InAlPAs (R3m, No. 160)
functional: MS-PBEl
unit cell volume (hexagonal axes, 24 atoms): 593.9 Å³

Ir₂Te (P6₃/mmc, No. 194)
functional: DFT (r2SCAN)
unit cell volume: 111.7 Å³
number of atoms in the cell: 6
volume per atom: 18.61 Å³

BaInI₃ (Pnma, No. 62)
functional: DFT (r2SCAN)
unit cell volume (20 atoms): 893.8 Å³
volume per atom: 44.69 Å³

BiCu₂₄As₇SeS₃₁ (Cm, No. 8)
functional: r2SCANh
unit cell volume: 2358 Å³
number of formula units Z: 2

HfSi₃O₈ (R3m, No. 160)
functional: DFT (PBE)
unit cell volume (hexagonal axes): 719.5 Å³
number of formula units Z: 3
volume per atom: 19.99 Å³

Sc₂GeS (P3m1, No. 156)
functional: DFT (PBEsol)
unit cell volume (8 atoms): 148.9 Å³

Sc₁₅IrGe₃₂ (Cm, No. 8)
functional: DFT (r2SCAN)
unit cell volume (96 atoms): 1753 Å³
volume per atom: 18.26 Å³

AuCd-type MoPt
functional: DFT (r2SCAN)
unit cell volume: 60.50 Å³
number of atoms in the cell: 4
volume per atom: 15.12 Å³

LaBiFe₂O₆ (P4/mmm, No. 123)
functional: DFT (PBEsol)
unit cell volume (10 atoms): 110.3 Å³

Pt₂Ni₂GeSi₃ (Pm, No. 6)
functional: SevenNet-0 (machine-learned potential)
unit cell volume: 113.5 Å³
number of atoms in the cell: 8

silver arsenide (Pmmn, No. 59)
functional: r2SCAN-L
unit cell volume: 145.6 Å³
number of formula units Z: 2
volume per atom: 18.20 Å³

Co₅PtAl₂ (Amm2, No. 38)
functional: SevenNet-l3i5 (machine-learned potential)
unit cell volume (Z = 2): 192.9 Å³